First-principles data

Compound & Space group & Method & Field gradient's asymmetry (La) & Field gradient Vzz (Ge) [×10²¹ V/m²] & Field gradient's asymmetry (Ge) \\
\hline
LaPt$_{3}$Ge & P4mm, #99 & DFT (r2SCAN) & 0.00 & -4.20 & 0.00 \\